Compound & Symmetry & Theory & Remark & Result \\
\hline
B6Sb & R-3m & DFT (r2SCAN) & - & volume of the unit cell (hexagonal axes) 434.8 Å³; number of atoms in the cell 42 \\
PbTc4Mo3Zr2 & P4/mmm & DFT-PBEsol & - & volume of the unit cell (10 atoms) 169.8 Å³ \\
silicon dioxide (SiO2) & I4_1/amd & DFT (r2SCAN) & - & volume of the unit cell 964.8 Å³; number of atoms in the cell 48 \\
Al5Ru3Co2 & Cmmm & DFT-PBEsol & - & volume of the unit cell 249.9 Å³; number of atoms in the cell 20; volume per atom 12.49 Å³ \\
BaKI3 & P4/mbm & PW91 & - & volume of the unit cell 554.9 Å³; number of formula units Z 2; volume per atom 55.49 Å³ \\
K2ClF6H & P2_1/c & hybrid DFT (HSE06) & - & volume of the unit cell (20 atoms) 334.4 Å³ \\
Pt3BaB & P4mm & DFT-PBEsol & - & volume of the unit cell (Z = 1) 85.00 Å³; volume per atom 17.00 Å³ \\
S & Pnnm & rev-vdW-DF2 & - & volume of the unit cell 607.2 Å³; number of atoms in the cell 24 \\
PdTi5 & P2/m & DFT (r2SCAN) & - & volume of the unit cell 98.77 Å³; number of atoms in the cell 6; volume per atom 16.46 Å³ \\
NbCaNO2 & I4/mcm & DFT (LDA) & - & volume of the unit cell 235.1 Å³; number of formula units Z 4 \\
LaSbO3 & Pnma & PBE0 & - & volume of the unit cell 337.2 Å³; number of atoms in the cell 20 \\
Pt4Pd2Si3 & I-4m2 & DFT-PBE & - & volume of the unit cell (18 atoms) 283.5 Å³ \\
BiIn3Pd8 & P-6m2 & LAK & - & volume of the unit cell (Z = 1) 223.2 Å³ \\
Pd2NiTi3O & Fd-3m & DFT (r2SCAN) & - & volume of the unit cell (Z = 16) 1469 Å³ \\
Hf2TaNbGe2 & Immm & DFT (r2SCAN) & - & volume of the unit cell 218.9 Å³; number of formula units Z 2 \\
Hf3O5F2 & P-1 & DFT (r2SCAN) & - & volume of the unit cell 233.0 Å³; number of formula units Z 2 \\
BiSr2Br & R-3m & DFT (r2SCAN) & - & volume of the unit cell (hexagonal axes) 456.1 Å³; number of formula units Z 3; volume per atom 38.01 Å³ \\
Zr6CN3 & R3 & PET-OMAD-S (machine-learned potential) & - & volume of the unit cell (hexagonal axes) 428.1 Å³; number of formula units Z 3 \\
defect pyrochlore silver metaantimonate & - & DFT-PBE & - & volume of the unit cell 1135 Å³; number of atoms in the cell 80 \\
AuEuTeF & P4/nmm & hybrid DFT (HSE06) & - & volume of the unit cell (8 atoms) 178.3 Å³ \\
Pd6AgAu3Sn2 & Cm & MS-PBEl & - & volume of the unit cell 390.9 Å³; number of atoms in the cell 24; volume per atom 16.29 Å³ \\
Zr5Se5O3 & Cm & DFT (r2SCAN) & - & volume of the unit cell 536.7 Å³; number of atoms in the cell 26; volume per atom 20.64 Å³ \\
Sr2BeWN4 & I-4 & DFT (r2SCAN) & - & volume of the unit cell (16 atoms) 229.4 Å³; volume per atom 14.34 Å³ \\
ordered InTe0.5Se0.5 & R3m & PBE+D3 & - & volume of the unit cell (hexagonal axes, 12 atoms) 399.7 Å³; volume per atom 33.30 Å³ \\
BiIn2Sr & Pmmn & r2SCAN+SOC & - & volume of the unit cell 256.6 Å³; number of atoms in the cell 8 \\
CuNiCr2 & P4/mmm & HSE12 & doubtful: it relaxed to a cell whose proportions differ from the given one's by over 8% & volume of the unit cell 53.98 Å³; number of formula units Z 1 \\
zinc-blende CdS & F-43m & TPSS & - & volume of the unit cell (Z = 4) 209.4 Å³; volume per atom 26.17 Å³ \\
triple perovskite barium cobalt tantalate & - & PET-OMat-S (machine-learned potential) & - & volume of the unit cell (Z = 1) 211.8 Å³ \\
Ga8Sb7P & P3m1 & PET-OMat-S (machine-learned potential) & - & volume of the unit cell 460.3 Å³; number of formula units Z 1 \\
CaNa2OF2 & P4/mmm & PET-MAD-S 1.6+D3(BJ) (machine-learned potential) & - & volume of the unit cell 96.85 Å³; number of atoms in the cell 6 \\
MgHgS2 & Cm & DFT-PBEsol & - & volume of the unit cell 173.1 Å³; number of formula units Z 2; volume per atom 21.63 Å³ \\
ordered Ba0.5Ca0.5PSe3 & P2_1 & HSEsol & - & volume of the unit cell (20 atoms) 527.0 Å³ \\